Computed values

MoICl3 [Cc] / r2SCAN+U+rVV10 / magnetization: 0.17 T / spin polarisation at the Fermi level: 100 %
V5CoRu6 [Cmmm] / r2SCAN meta-GGA / magnetization: 0.023 T / spin polarisation at the Fermi level: -63 %